DFT results

r²SCAN predicts that Cr<sub>2</sub>Ni<sub>5</sub>Ru in Immm has a g(E<sub>F</sub>) of 0.96 per eV per atom.